r2SCAN+rVV10 predicts that ordered K0.5Li0.5Te (Pnma, no. 62) has an energy above hull of 42 meV/atom, a cohesive energy of 2.82 eV/atom, a density of 3.93 g/cm³ and a formation energy with spin-orbit coupling of -0.931 eV/atom. r2SCAN+rVV10 gives RbK2Bi (Fm-3m, no. 225) an energy above hull of 0.0 meV/atom, a cohesive energy of 1.83 eV/atom, a density of 3.89 g/cm³ and a formation energy with spin-orbit coupling of -0.506 eV/atom. r2SCAN+rVV10 predicts that CsMnP (P4/nmm, no. 129) has an energy above hull of 0.0 meV/atom, a cohesive energy of 3.28 eV/atom and a density of 4.60 g/cm³. r²SCAN predicts that Rb2GdF5 (Pnma) has an energy above hull of 0.0 meV/atom, a cohesive energy of 4.94 eV/atom and a density of 4.84 g/cm³. r2SCAN+U+rVV10 predicts that CoO2 (C2/m) has an energy above hull of 200 meV/atom and a density of 5.07 g/cm³. r²SCAN gives Sc2InPuO8 (Cmmm, no. 65) an energy above hull of 77 meV/atom, a cohesive energy of 5.85 eV/atom, a density of 6.27 g/cm³ and a formation energy with spin-orbit coupling of -2.869 eV/atom. r2SCAN+rVV10 predicts that Cs2CeCl8 (C2/m, no. 12) has an energy above hull of 45 meV/atom, a cohesive energy of 3.47 eV/atom and a density of 3.02 g/cm³. r2SCAN+rVV10 predicts that BaLaCuSe2S (Cmcm, no. 63) has an energy above hull of 2 meV/atom, a cohesive energy of 5.10 eV/atom and a density of 5.59 g/cm³. r2SCAN+U predicts that BaMn(PO4)2 (P-3, no. 147) has an energy above hull of 0.0 meV/atom and a density of 4.17 g/cm³. r²SCAN gives CsLaW2O8 (C2/c, no. 15) an energy above hull of 0.0 meV/atom, a cohesive energy of 6.37 eV/atom, a density of 7.18 g/cm³ and a formation energy with spin-orbit coupling of -2.753 eV/atom. r²SCAN gives Ba3CaCuSi6O17 (Ama2, no. 40) an energy above hull of 9 meV/atom, a cohesive energy of 6.18 eV/atom and a density of 3.86 g/cm³. r2SCAN+U+rVV10 gives Tl2CoBr4 (P21/m, no. 11) an energy above hull of 6 meV/atom, a density of 5.88 g/cm³ and a formation energy with spin-orbit coupling of -0.778 eV/atom.